DFT results

crystal  symmetry  method  k (589 nm)  refractive index at 193 nm  k (193 nm)
In4N2AsSb  P-4m2  r²SCAN  0.815  2.003  2.129